Computed values

When the CaSc2O4 (101) surface (Pnma, #62) is calculated with r²SCAN+rVV10, the surface energy is 1.71 J/m².
We ran r2SCAN on NiZr3Te6 (P-31m) and found that its density is 6.75 g/cm³, its cohesive energy is 4.43 eV/atom and its states at Fermi level is 0.47 per eV per atom.
We ran r²SCAN+rVV10 on Ag3TaSe3S (R3m, #160) and found that its isochoric specific heat at 298 K is 0.244 J/(g K).
We ran r2SCAN on MoFe2B (Cmcm) and found that its largest spin moment within a sphere is 2.17 μB and its best other order less best altermagnet is -32 meV per magnetic atom.
When Pt5Mg (P4/mmm, #123) is calculated with MACE-MPA-0 (machine-learned potential), the bulk modulus is 208 GPa.
When La4Ni3C5 (C2/m, #12) is calculated with r2SCAN, the calculated band gap is 0.00 eV.
We ran r2SCAN on O as an interstitial at the interface of Si0.5Ge0.5 on Si(111) (1.95×10¹⁴ per cm²) (remark: the alloy is an ordered stand-in) and found that its energy relative to the main interface site (as an interstitial, in the interior of Si) is 0.29 eV, its energy relative to the main interface site (as an interstitial, in the interface) is 0.00 eV and its energy relative to the main interface site (as an interstitial, in the interior of Si0.5Ge0.5) is -0.02 eV.
When AgScP2O7 (P2_1/c, #14) is calculated with r2SCAN, the hole mass (at 14° from c) is 19 m_e, the hole mass (along b) is 29 m_e and the hole mass (at 14° from the normal to the bc plane) is 49 m_e.
When SbAsTe3 (P21/m) (on the lattice of BiAsTe3) is calculated with HSE12, the calculated band gap is 0.60 eV.
When D022 HfAl3 (I4/mmm) is calculated with r2SCAN, the interband ε2 (0.5 eV) is 15, the interband ε2 (0.75 eV) is 20, the interband ε2 (1 eV) is 15, the interband ε2 (1.25 eV) is 12, the interband ε2 (1.5 eV) is 14 and the interband ε2 (2 eV) is 21.
We ran r2SCAN on Ba2La2ZnW2O12 (R-3, #148) (at 300 K) and found that its frequency below which heat is carried in 100 nm grains (50%) is 53 cm-1 and its frequency below which heat is carried in 100 nm grains (90%) is 277 cm-1.
We ran r²SCAN+rVV10 on IrBi4 (R-3m, #166) and found that its electrons per atom (filled shells, Ir 5d) is 8.1, its band centre from the Fermi level (filled shells, Ir 5d) is -3.15 eV, its electrons per atom (filled shells, Bi 6s) is 1.9, its band centre from the Fermi level (filled shells, Bi 6s) is -11.28 eV, its electrons per atom (filled shells, Bi 6p) is 3.0 and its band centre from the Fermi level (filled shells, Bi 6p) is -3.39 eV.
We ran r2SCAN on SmNi4Si (Cmmm, #65) and found that its electron phonon coupling lambda is 0.29, its three lowest branches share of lambda is 20 %, its superconducting temperature without 4f moments is 0.00 K, its superconducting temperature anisotropic without 4f moments is 0.00 K, its Sommerfeld coefficient with phonon enhancement is 11 mJ/(K² mol of formula units) and its states of both spins at Fermi level is 0.62 per eV per atom.
When Ta4CoGe (P4/mcc, #124) is calculated with r2SCAN (remark: metallic, and in good metals electrons carry most of the heat), the bulk over shear modulus is 1.70, the longitudinal sound speed is 5.19 km/s, the transverse sound speed is 2.98 km/s, the mean sound speed is 3.31 km/s, the Debye temperature is 390 K and the minimum lattice thermal conductivity is 0.97 W/(m K).
When YMgZnIn (F-43m, #216) is calculated with r2SCAN, the nearest neighbours (Mg–Zn) is 3.06 Å, the nearest neighbours (Y–In) is 3.06 Å and the nearest neighbours (Y–Zn) is 3.06 Å.
When MnPd5Pt6 (Immm, #71) is calculated with r2SCAN, the largest spin moment within a sphere is 4.09 μB.
We ran r2SCAN on ordered SrNi2Ge0.5Si0.5 (P-3m1, #164) and found that its lattice constant a is 4.053 Å and its lattice constant c is 10.49 Å.
When ordered Ge0.5Si0.5O2 (Pmmm, #47) is calculated with PBEsol, the energy of formation is -2.20 eV per atom.
When Ba4Y2Cu5PdO14 (Fmmm, #69) is calculated with r²SCAN+U, the states at the Fermi level is 0.18 per eV per atom.
When V5Se4S4 (C2/m, #12) is calculated with r2SCAN, the field gradient Vzz (S) is 2.52 ×10²¹ V/m², the field gradient's asymmetry (S) is 0.43, the quadrupole coupling size (S) is 4.24 MHz and the highest NQR line (S) is 2.18 MHz.
We ran r²SCAN+rVV10 on trigonal magnesium chloride (0001) on top of rhombohedral RbLaO2(0001) and found that its work of separation is 0.142 J/m², its shortest distance across is 3.58 Å and its interface dipole is 0.340 eV.
We ran r²SCAN+rVV10 on C10H14NO5P (P21) and found that its field gradient Vzz (P) is -3.91 ×10²¹ V/m², its field gradient's asymmetry (P) is 0.89, its field gradient Vzz (N) is -8.92 ×10²¹ V/m², its field gradient's asymmetry (N) is 0.35, its quadrupole coupling size (N) is 4.41 MHz and its highest NQR line (N) is 3.69 MHz.
We ran r²SCAN+rVV10 on CuMnInTe3 (Cm, #8) and found that its energy above hull is 24 meV/atom, its cohesive energy is 3.35 eV/atom, its density is 5.66 g/cm³ and its formation energy with spin-orbit coupling is -0.379 eV/atom.
We ran r²SCAN+rVV10 with HSE06 band edges on an Y vacancy defect in Y2TeSe2 (Immm, #71) and found that its unpaired electrons (charge +3) is 0.00, its unpaired electrons (charge +2) is 1, its unpaired electrons (charge +1) is 0.00, its unpaired electrons (charge -2) is 1 and its unpaired electrons (charge -3) is 0.00.
When Ni2FeSbO6 (R3, #146) is calculated with r2SCAN, the calculated band gap is 1.38 eV.
When interstitial F in AsSF (P21/m) is calculated with r²SCAN+rVV10 with HSE06 band edges, the transition level above valence band (0/-1) is 1.14 eV and the transition level below conduction band (0/-1) is 2.31 eV.
We ran r2SCAN on Ti2PS (R3m) and found that its interband ε2 (3 eV) is 9.3 and its interband ε2 (5 eV) is 8.5.
We ran r2SCAN on Ca8PdCu2 (Cm, #8) and found that its mean Bader charge (Ca) is 1.05 e, its mean Bader charge (Pd) is -3.00 e and its mean Bader charge (Cu) is -2.69 e.
When a neutral Ge vacancy defect in Ge2Sb2Se5 (P-3m1, #164) (Ge-rich) is calculated with r²SCAN+rVV10, the defect formation energy is -0.18 eV.
We ran r²SCAN+rVV10 on SnTe (R-3m, #166) and found that its density is 6.083 g/cm³, its mean distance to the nearest neighbour is 2.935 Å, its lattice constant a is 4.298 Å, its lattice constant c is 25.22 Å and its mean distance from the Sn site to its 6 nearest neighbours is 3.103 Å. When SnTe (cubic, Fm-3m) is measured, the density is 6.5 g/cm³ (298 K).
We ran r2SCAN on Ca2ScPd4Ga3 (P-4m2, #115) and found that its mean Bader charge (Ca) is 1.42 e, its mean Bader charge (Sc) is 1.52 e, its mean Bader charge (Pd) is -1.08 e and its mean Bader charge (Ga) is -0.02 e.
We ran r2SCAN on L12 TiAl3 (+0.5% uniaxial strain along [110]) and found that its volume is 15.5 Å³ per atom.